Calculated properties

With DFT (r2SCAN), we obtain for Ni<sub>6</sub>Fe<sub>5</sub>Ge (space group Immm) (remark: metallic, and in good metals electrons carry most of the heat) a B/G of 2.32, a longitudinal sound velocity of 5.80 km s⁻¹, a transverse elastic wave velocity v<sub>t</sub> of 3.03 km s⁻¹, an average sound velocity of 3.39 km s⁻¹, a Debye temperature θ<sub>D</sub> of 450 K and a minimal lattice thermal conductivity (k<sub>min</sub>) of 1.3 W/(m K).
Calculations on Au<sub>3</sub>Cu<sub>2</sub>Pd<sub>3</sub> (space group Immm) with DFT (r2SCAN) (remark: metallic, and in good metals electrons carry most of the heat) yield a B/G of 3.35, a longitudinal sound velocity of 4.05 km s⁻¹, a transverse elastic wave velocity v<sub>t</sub> of 1.87 km s⁻¹, an average sound velocity of 2.11 km s⁻¹, a Debye temperature θ<sub>D</sub> of 254 K and a minimal lattice thermal conductivity (k<sub>min</sub>) of 0.71 W/(m K).
Calculations on IrDyGe<sub>2</sub> (space group Immm) with DFT (r2SCAN) (remark: metallic, and in good metals electrons carry most of the heat) yield a B/G of 2.23, a longitudinal sound velocity of 4.44 km s⁻¹, a transverse elastic wave velocity v<sub>t</sub> of 2.35 km s⁻¹, an average sound velocity of 2.63 km s⁻¹, a Debye temperature θ<sub>D</sub> of 294 K and a minimal lattice thermal conductivity (k<sub>min</sub>) of 0.72 W/(m K).
Calculations on ThGeTe (space group I4/mmm) with r2SCAN+rVV10 (remark: metallic, and in good metals electrons carry most of the heat) yield a B/G of 1.68, a longitudinal sound velocity of 4.09 km s⁻¹, a transverse elastic wave velocity v<sub>t</sub> of 2.36 km s⁻¹, an average sound velocity of 2.62 km s⁻¹, a Debye temperature θ<sub>D</sub> of 259 K and a minimal lattice thermal conductivity (k<sub>min</sub>) of 0.54 W/(m K).
With DFT (r2SCAN), we obtain for IrMgLa<sub>3</sub> (space group P-1) (remark: metallic, and in good metals electrons carry most of the heat) a B/G of 2.54, a longitudinal sound velocity of 2.42 km s⁻¹, a transverse elastic wave velocity v<sub>t</sub> of 1.23 km s⁻¹, an average sound velocity of 1.38 km s⁻¹, a Debye temperature θ<sub>D</sub> of 130 K and a minimal lattice thermal conductivity (k<sub>min</sub>) of 0.27 W/(m K).
Calculations on Sc2ZrMoO8 (space group Cmmm) with DFT (r2SCAN) yield a B/G of 2.12, a longitudinal sound velocity of 8.24 km s⁻¹, a transverse elastic wave velocity v<sub>t</sub> of 4.43 km s⁻¹, an average sound velocity of 4.95 km s⁻¹, a Debye temperature θ<sub>D</sub> of 643 K and a minimal lattice thermal conductivity (k<sub>min</sub>) of 1.8 W/(m K).
With DFT (r2SCAN), we obtain for Al<sub>3</sub>Zn<sub>5</sub>La<sub>2</sub> (space group Ibam) (remark: metallic, and in good metals electrons carry most of the heat) a B/G of 1.55, a longitudinal sound velocity of 5.01 km s⁻¹, a transverse elastic wave velocity v<sub>t</sub> of 2.95 km s⁻¹, an average sound velocity of 3.27 km s⁻¹, a Debye temperature θ<sub>D</sub> of 360 K and a minimal lattice thermal conductivity (k<sub>min</sub>) of 0.83 W/(m K).
With DFT (r2SCAN), we obtain for Pt<sub>9</sub>Sc<sub>5</sub>Si<sub>7</sub> (space group P-6) (remark: metallic, and in good metals electrons carry most of the heat) a B/G of 2.14, a longitudinal sound velocity of 5.16 km s⁻¹, a transverse elastic wave velocity v<sub>t</sub> of 2.77 km s⁻¹, an average sound velocity of 3.09 km s⁻¹, a Debye temperature θ<sub>D</sub> of 365 K and a minimal lattice thermal conductivity (k<sub>min</sub>) of 0.94 W/(m K).
Calculations on TlSm<sub>2</sub> (space group Pmmn) with DFT (r2SCAN) (remark: metallic, and in good metals electrons carry most of the heat) yield a B/G of 2.20, a longitudinal sound velocity of 3.03 km s⁻¹, a transverse elastic wave velocity v<sub>t</sub> of 1.61 km s⁻¹, an average sound velocity of 1.80 km s⁻¹, a Debye temperature θ<sub>D</sub> of 173 K and a minimal lattice thermal conductivity (k<sub>min</sub>) of 0.36 W/(m K).
Calculations on LaRh3Sn2 (space group P6mm) with DFT (r2SCAN) (remark: metallic, and in good metals electrons carry most of the heat) yield a B/G of 2.04, a longitudinal sound velocity of 4.77 km s⁻¹, a transverse elastic wave velocity v<sub>t</sub> of 2.60 km s⁻¹, an average sound velocity of 2.90 km s⁻¹, a Debye temperature θ<sub>D</sub> of 316 K and a minimal lattice thermal conductivity (k<sub>min</sub>) of 0.74 W/(m K).
Calculations on NiCo<sub>3</sub>Ti<sub>4</sub> (space group R-3m) with DFT (r2SCAN) (remark: metallic, and in good metals electrons carry most of the heat) yield a B/G of 2.12, a longitudinal sound velocity of 6.26 km s⁻¹, a transverse elastic wave velocity v<sub>t</sub> of 3.37 km s⁻¹, an average sound velocity of 3.76 km s⁻¹, a Debye temperature θ<sub>D</sub> of 472 K and a minimal lattice thermal conductivity (k<sub>min</sub>) of 1.3 W/(m K).
Calculations on Pd<sub>3</sub>Mn (space group P6<sub>3</sub>/mmc) with DFT (r2SCAN) (remark: metallic, and in good metals electrons carry most of the heat) yield a B/G of 3.53, a longitudinal sound velocity of 4.62 km s⁻¹, a transverse elastic wave velocity v<sub>t</sub> of 2.09 km s⁻¹, an average sound velocity of 2.36 km s⁻¹, a Debye temperature θ<sub>D</sub> of 286 K and a minimal lattice thermal conductivity (k<sub>min</sub>) of 0.81 W/(m K).
Calculations on Ca5Bi3 (space group P63/mcm) with r2SCAN+rVV10 (remark: metallic, and in good metals electrons carry most of the heat) yield a B/G of 1.39, a longitudinal sound velocity of 3.67 km s⁻¹, a transverse elastic wave velocity v<sub>t</sub> of 2.22 km s⁻¹, an average sound velocity of 2.46 km s⁻¹, a Debye temperature θ<sub>D</sub> of 230 K and a minimal lattice thermal conductivity (k<sub>min</sub>) of 0.45 W/(m K).
Calculations on ordered Mg<sub>0.2</sub>Hg<sub>0.8</sub>Se (space group P3m1) with r2SCAN+rVV10 yield a B/G of 4.08, a longitudinal sound velocity of 3.12 km s⁻¹, a transverse elastic wave velocity v<sub>t</sub> of 1.34 km s⁻¹, an average sound velocity of 1.51 km s⁻¹, a Debye temperature θ<sub>D</sub> of 148 K and a minimal lattice thermal conductivity (k<sub>min</sub>) of 0.35 W/(m K).
Calculations on AlTe (space group P-6m2) with r2SCAN+rVV10 yield a B/G of 1.59, a longitudinal sound velocity of 3.35 km s⁻¹, a transverse elastic wave velocity v<sub>t</sub> of 1.96 km s⁻¹, an average sound velocity of 2.17 km s⁻¹, a Debye temperature θ<sub>D</sub> of 205 K and a minimal lattice thermal conductivity (k<sub>min</sub>) of 0.41 W/(m K).
Calculations on Ba<sub>2</sub>GeO<sub>2</sub>Te<sub>2</sub> (space group P2<sub>1</sub>/m) with r2SCAN+rVV10 yield a B/G of 1.77, a longitudinal sound velocity of 3.50 km s⁻¹, a transverse elastic wave velocity v<sub>t</sub> of 1.99 km s⁻¹, an average sound velocity of 2.21 km s⁻¹, a Debye temperature θ<sub>D</sub> of 222 K and a minimal lattice thermal conductivity (k<sub>min</sub>) of 0.47 W/(m K).